{"formula": "AgPtAsS₂", "sg": "Cmc2₁", "xc": "r²SCAN+rVV10", "shear modulus [GPa]": 23, "Young's modulus [GPa]": 63}
{"formula": "Sr₂Au₄InGa₃", "sg": "P4̄m2", "xc": "DFT (r2SCAN)", "shear modulus [GPa]": 24.5, "Young's modulus [GPa]": 66.3, "Poisson ratio": 0.35, "density [g/cm³]": 9.63, "hydrostatic bulk modulus [GPa]": 74.1, "universal anisotropy index": 0.34}
{"formula": "MnCo₃Ga₂", "sg": "Cmmm", "xc": "DFT (r2SCAN)", "shear modulus [GPa]": 91.0, "Young's modulus [GPa]": 231, "Poisson ratio": 0.27, "density [g/cm³]": 8.73, "hydrostatic bulk modulus [GPa]": 169, "universal anisotropy index": 1.0}
{"formula": "L10 PdAg", "xc": "DFT (r2SCAN)", "shear modulus [GPa]": 44, "Young's modulus [GPa]": 118}
{"formula": "CaPd₂F₈", "sg": "C2/m", "xc": "DFT (r2SCAN)", "shear modulus [GPa]": 18.5, "Young's modulus [GPa]": 49.0, "Poisson ratio": 0.33, "density [g/cm³]": 4.29, "hydrostatic bulk modulus [GPa]": 41.3, "universal anisotropy index": 4.5}
{"formula": "Ti6AuSb", "sg": "Pm-3", "xc": "DFT (r2SCAN)", "shear modulus [GPa]": 75.2, "Young's modulus [GPa]": 189, "Poisson ratio": 0.26, "density [g/cm³]": 7.40, "hydrostatic bulk modulus [GPa]": 129, "universal anisotropy index": 0.03}
{"formula": "K₂CuP₂O₇", "sg": "Pnma", "xc": "DFT (r2SCAN)", "shear modulus [GPa]": 18.7, "Young's modulus [GPa]": 47.9, "Poisson ratio": 0.28, "density [g/cm³]": 2.93, "hydrostatic bulk modulus [GPa]": 30.3, "universal anisotropy index": 2.3}
{"formula": "LuFe₂SiC", "sg": "Cmcm", "xc": "DFT (r2SCAN)", "shear modulus [GPa]": 85, "Young's modulus [GPa]": 215}
{"formula": "LaPtAuAl₂", "sg": "P4/nmm", "xc": "DFT (r2SCAN)", "shear modulus [GPa]": 31.8, "Young's modulus [GPa]": 87.2, "Poisson ratio": 0.37, "density [g/cm³]": 9.62, "hydrostatic bulk modulus [GPa]": 114, "universal anisotropy index": 1.2}
{"formula": "Nb₃C₂N", "sg": "P6₃/mmc", "xc": "DFT (r2SCAN)", "shear modulus [GPa]": 179, "Young's modulus [GPa]": 450}
{"formula": "Ca₂MnN₃", "sg": "P1̄", "xc": "DFT (r2SCAN)", "shear modulus [GPa]": 54.3, "Young's modulus [GPa]": 139, "Poisson ratio": 0.28, "density [g/cm³]": 3.66, "hydrostatic bulk modulus [GPa]": 103, "universal anisotropy index": 0.77}
{"formula": "La₆Ru₂RhPt", "sg": "R3", "xc": "DFT (r2SCAN)", "shear modulus [GPa]": 16.4, "Young's modulus [GPa]": 44.4, "Poisson ratio": 0.36, "density [g/cm³]": 7.51, "hydrostatic bulk modulus [GPa]": 51.4, "universal anisotropy index": 0.18}
{"formula": "YFeRuGe2", "sg": "I-4m2", "xc": "DFT (r2SCAN)", "shear modulus [GPa]": 58.9, "Young's modulus [GPa]": 154, "Poisson ratio": 0.31, "density [g/cm³]": 7.62, "hydrostatic bulk modulus [GPa]": 134, "universal anisotropy index": 0.10}
{"formula": "Mg₂Zn₃Ga₂", "sg": "C2/m", "xc": "DFT (r2SCAN)", "shear modulus [GPa]": 24.6, "Young's modulus [GPa]": 65.5, "Poisson ratio": 0.33, "density [g/cm³]": 5.22, "hydrostatic bulk modulus [GPa]": 64.2, "universal anisotropy index": 2.0}
{"formula": "Ba₂In₄GaGe₃", "sg": "P4̄m2", "xc": "DFT (r2SCAN)", "shear modulus [GPa]": 10.6, "Young's modulus [GPa]": 29.5, "Poisson ratio": 0.39, "density [g/cm³]": 6.27, "hydrostatic bulk modulus [GPa]": 46.7, "universal anisotropy index": 27}
{"formula": "HfTa₃C₂", "sg": "P3̄m1", "xc": "DFT (r2SCAN)", "shear modulus [GPa]": 140, "Young's modulus [GPa]": 349}
{"formula": "Rb₂AsS₃", "sg": "C2/m", "xc": "r²SCAN+rVV10", "shear modulus [GPa]": 5, "Young's modulus [GPa]": 14}
{"formula": "Gd₄Bi₃", "sg": "I4̄3d", "xc": "r²SCAN+rVV10", "shear modulus [GPa]": 32, "Young's modulus [GPa]": 82}
{"formula": "Ti₃WC₄", "sg": "Pm3̄m", "xc": "DFT (r2SCAN)", "shear modulus [GPa]": 225, "Young's modulus [GPa]": 541}
{"formula": "MgTiPtZn", "sg": "F4̄3m", "xc": "DFT (r2SCAN)", "shear modulus [GPa]": 56.5, "Young's modulus [GPa]": 150, "Poisson ratio": 0.32, "density [g/cm³]": 9.12, "hydrostatic bulk modulus [GPa]": 140, "universal anisotropy index": 4.8}
{"formula": "Ag6Zn7", "sg": "R-3m", "xc": "DFT (r2SCAN)", "shear modulus [GPa]": 36, "Young's modulus [GPa]": 96}
{"formula": "GST-427", "sg": "R3̄m", "xc": "r²SCAN+rVV10", "shear modulus [GPa]": 29.1, "Young's modulus [GPa]": 70.3, "Poisson ratio": 0.21, "density [g/cm³]": 6.34, "hydrostatic bulk modulus [GPa]": 38.6, "universal anisotropy index": 1.1, "measured": "density 6.408 g/cm³ (trigonal, calculated from lattice parameters)"}
{"formula": "chromyl fluoride", "sg": "P2₁/c", "xc": "r²SCAN+rVV10", "shear modulus [GPa]": 15.8, "Young's modulus [GPa]": 38.0, "Poisson ratio": 0.20, "density [g/cm³]": 3.31, "hydrostatic bulk modulus [GPa]": 19.4, "universal anisotropy index": 0.81}
{"formula": "C₇H₂Ag₂O₆", "sg": "C2/c", "xc": "r²SCAN+rVV10", "shear modulus [GPa]": 14.8, "Young's modulus [GPa]": 39.8, "Poisson ratio": 0.35, "density [g/cm³]": 3.71, "hydrostatic bulk modulus [GPa]": 31.8, "universal anisotropy index": 13}
{"formula": "KMn4Ir2As2", "sg": "P4/mmm", "xc": "DFT (r2SCAN)", "shear modulus [GPa]": 43, "Young's modulus [GPa]": 102}
{"formula": "NiPt₄Al", "sg": "Cmmm", "xc": "DFT (r2SCAN)", "shear modulus [GPa]": 89.0, "Young's modulus [GPa]": 238, "Poisson ratio": 0.33, "density [g/cm³]": 16.9, "hydrostatic bulk modulus [GPa]": 238, "universal anisotropy index": 0.54}
{"formula": "BaLa₅In₆", "sg": "P2/m", "xc": "DFT (r2SCAN)", "shear modulus [GPa]": 19.2, "Young's modulus [GPa]": 49.8, "Poisson ratio": 0.29, "density [g/cm³]": 6.63, "hydrostatic bulk modulus [GPa]": 39.1, "universal anisotropy index": 3.0}
{"formula": "Y2VRu3", "sg": "P63/mmc", "xc": "DFT (r2SCAN)", "shear modulus [GPa]": 33.2, "Young's modulus [GPa]": 93.0, "Poisson ratio": 0.40, "density [g/cm³]": 8.39, "hydrostatic bulk modulus [GPa]": 155, "universal anisotropy index": 2.4}
{"formula": "Ti3SnC", "sg": "Cmcm", "xc": "DFT (r2SCAN)", "shear modulus [GPa]": 86.5, "Young's modulus [GPa]": 215, "Poisson ratio": 0.24, "density [g/cm³]": 5.91, "hydrostatic bulk modulus [GPa]": 136, "universal anisotropy index": 0.51}
{"formula": "Rb4Au2BiSb", "sg": "Amm2", "xc": "r²SCAN+rVV10", "shear modulus [GPa]": 6.5, "Young's modulus [GPa]": 17.4, "Poisson ratio": 0.34, "density [g/cm³]": 5.93, "hydrostatic bulk modulus [GPa]": 16.6, "universal anisotropy index": 3.5}
{"formula": "Gd3Si2O8Br", "sg": "Ima2", "xc": "DFT (r2SCAN)", "shear modulus [GPa]": 53, "Young's modulus [GPa]": 137}
{"formula": "Sr3CaPtO6", "sg": "R-3c", "xc": "DFT (r2SCAN)", "shear modulus [GPa]": 63.0, "Young's modulus [GPa]": 159, "Poisson ratio": 0.26, "density [g/cm³]": 6.27, "hydrostatic bulk modulus [GPa]": 112, "universal anisotropy index": 0.19}